InLaRh [#189] / DFT (r2SCAN) / superconducting energy gap 0.52 meV / relative spread of the superconducting gap 24 % / London magnetic penetration depth 81 nm / ξ 80 nm / renormalized Sommerfeld coefficient γ0(1 + λep) 9.8 mJ/(K² mol of formula units) / DOS at EF summed over both spin channels 0.78 per eV per atom
Ba4Sb4Ti [#137], Nb_{Ti} defect, defect formation energy minimized over growth conditions / r2SCAN+rVV10 with HSE06 band edges (remark: further charges may be stable) / formation energy (EF = Eg/2) 0.83 eV
CaK2O4Ti [#31] / DFT (r2SCAN) / me* along c 0.62 mₑ / electron m* (∥ a) 0.69 mₑ / electron m* (∥ b) 0.78 mₑ
Mo2S3Se [#156], absolute temperature 300 K / r2SCAN+rVV10 / intragrain lattice thermal conductivity along a for a grain size of 100 nm 33 W/(m·K) / κL along b in a single 100 nm grain 33 W/(m·K) / single-grain lattice thermal conductivity κl (c axis, 100 nm grain) 0.52 W/(m·K)
Hf2IrTi3 [#194] / DFT (r2SCAN) / Bader volume averaged over Hf sites 18.7 Å³ / Bader volume averaged over Ti sites 14.1 Å³ / Bader volume averaged over Ir sites 28.5 Å³
Ni5V [#189] / DFT (r2SCAN) / volume 10.7 Å³ per atom
Al3O6Tc [#13] / DFT (r2SCAN) / volume 9.1 Å³ per atom
FeNiY2 [#123] / hybrid DFT (HSE06) / average DOS within approximately ±0.4 eV of the Fermi level 0.509 states/eV per atom / spin polarization ratio near the Fermi energy 15.21 % / Γ-point frequency of the computational cell's topmost phonon branch 188.0 1/cm / largest on-site spin moment 2.697 μ_B
Zr6PdGa [Pm-3] / DFT (r2SCAN) / ΔHf -0.32 eV per atom
BrClTi [#31] / r2SCAN+U+rVV10 / ΔHf -1.67 eV per atom
B2H10LiN2Na [#2] / r2SCAN+rVV10 / incompressibility 17 GPa
Au4Ga8SiSr [#99] / DFT (r2SCAN) / λ at the reflectance dip 600 nm / dip reflectance 58 %
Co8Al [I4/mmm], no spin / mBEEF (remark: doubtful: it includes the strain energy of another functional's geometry) / total energy with respect to the ferromagnetically initialised solution 436.4 meV per Co atom
CaPbSr2Te4 [#10], under uniaxial strain of +1.5% in the [001] direction / DFT (r2SCAN) / lowest ω_opt(Γ) (< 0 if imaginary) 41.27 1/cm / orientationally averaged electronic relative permittivity εr,∞ 7.000 / orientationally averaged refractive index in the long-wavelength limit 2.646
Fd-3m LaRh2(100) on P63mc ZnO(11-20) / r2SCAN+rVV10 (remark: this method failed a lab check: work of separation) / interfacial work of separation 2.08 J m⁻²
Au2Bi2Ga [#12] / DFT (r2SCAN) / width of the hyperbolic frequency range 0.00 eV / interband ε2 averaged over 800–2500 nm 64